r²SCAN shifted to the HSE06 gap run on K₂BaNpO₅ in No. 71 finished: long-wavelength refractive index = 1.84, electronic dielectric constant = 3.38, refractive index at 589 nm = 1.87, static electronic birefringence = 0.060, optical anisotropy Δn (589 nm) = 0.062, Vd = 35
r²SCAN+rVV10 shifted to the HSE06 gap run on Na₂BaThTe₄ in No. 10 finished: long-wavelength refractive index = 2.54, electronic dielectric constant = 6.46, refractive index at 589 nm = 2.88, static electronic birefringence = 0.142, optical anisotropy Δn (589 nm) = 0.227, direct optical absorption onset E_onset at 1 μm⁻¹ = 2.63 eV
r²SCAN shifted to the HSE06 gap run on MnUSe₃ in No. 63 finished: long-wavelength refractive index = 3.31, electronic dielectric constant = 11.0, refractive index at 589 nm = 3.33, static electronic birefringence = 0.282, optical anisotropy Δn (589 nm) = 0.688, direct optical absorption onset E_onset at 1 μm⁻¹ = 1.47 eV
r²SCAN shifted to the HSE06 gap run on Ba₂Cu₃MgF₁₄ in No. 2 finished: long-wavelength refractive index = 1.87, electronic dielectric constant = 3.49, refractive index at 589 nm = 1.45, static electronic birefringence = 0.354, optical anisotropy Δn (589 nm) = 1.772, direct optical absorption onset E_onset at 1 μm⁻¹ = 1.95 eV
r²SCAN+rVV10 shifted to the HSE06 gap run on ordered Ba₀.₂Sr₀.₈Te in No. 139 finished: long-wavelength refractive index = 2.33, electronic dielectric constant = 5.43, refractive index at 589 nm = 2.51, static electronic birefringence = 0.001, optical anisotropy Δn (589 nm) = 0.003, direct optical absorption onset E_onset at 1 μm⁻¹ = 2.93 eV
r²SCAN+rVV10 shifted to the HSE06 gap run on C₂₂H₁₈Cr₂HgO₁₀ in No. 2 finished: long-wavelength refractive index = 1.93, electronic dielectric constant = 3.72, refractive index at 589 nm = 2.03, static electronic birefringence = 0.231, optical anisotropy Δn (589 nm) = 0.352, Vd = 9.9
r²SCAN shifted to the HSE06 gap run on Rb₂CaF₄ in No. 139 finished: long-wavelength refractive index = 1.42, electronic dielectric constant = 2.02, refractive index at 589 nm = 1.43, static electronic birefringence = 0.004, optical anisotropy Δn (589 nm) = 0.004, Vd = 97
r²SCAN shifted to the HSE06 gap run on brannerite-type zinc metavanadate finished: long-wavelength refractive index = 2.30, electronic dielectric constant = 5.31, refractive index at 589 nm = 2.41, static electronic birefringence = 0.223, optical anisotropy Δn (589 nm) = 0.257, Vd = 17